Computed values

Q: What does optB88-vdW give for a (100)-oriented ordered Zr0.75Ti0.25N surface [I4/mmm] (6.7 Å thick film)?
A: The WF is 2.47 eV.

Q: What does r²SCAN give for a (0001)-oriented Hf3NbC2N2 surface [R-3m] (N-terminated, with Hf beneath)?
A: The WF is 7.77 eV.

Task: estimate the TASK result for the (101) surface of IrRh4Al5 [P4/mmm] (11.7 Å film).
Answer: WF 3.18 eV

Task: estimate the r²SCAN result for the (110) facet of ruthenium hafnium silicide (Ru2HfSi) [Fm-3m].
Answer: WF 4.18 eV